DFT results

trigonal lead aluminum titanium oxide PbAl<sub>2</sub>Ti<sub>2</sub>O<sub>8</sub> (P-3) | r2SCAN shifted to the HSE06 gap with spin–orbit coupling | refractive index at 589 nm (across c): 1.88 | refractive index at 589 nm (along c): 1.92
hexagonal scandium gold silicide ScAuSi (P-6m2) | DFT (r2SCAN) | elastic constant (C11): 252 GPa | elastic constant (C12): 114 GPa | elastic constant (C13): 63.5 GPa | elastic constant (C33): 173 GPa | elastic constant (C44): 79.8 GPa